CuPS3Zn4 (space group P3m1) / HSE06 hybrid DFT / net magnetic moment 0.00 μB per formula unit
Mg2SSe (space group R-3m) / r2SCAN meta-GGA / net magnetic moment 0.00 μB per formula unit